First-principles data

DFT (r2SCAN) predicts that cubic CrAsTe (P2₁3) has a chromium site moment of 3.00 μB, an arsenic site moment of -0.16 μB and a tellurium site moment of -0.08 μB.